DFT results

Formula & Symmetry & Functional & Net magnetic moment [μB/formula unit] \\
\hline
BaNi2Ge2 & Pnma & r²SCAN+rVV10 & 0.00 \\
SrPt2Al4Sn & P4mm & DFT-PBE & 0.00 \\